DFT results

| crystal | space group | theory | site-averaged Gd spin moment (incl. induced contributions) [μB] |
|---|---|---|---|
| Cs2NaGdAt6 | Fm-3m | r2SCAN+rVV10 | 7 |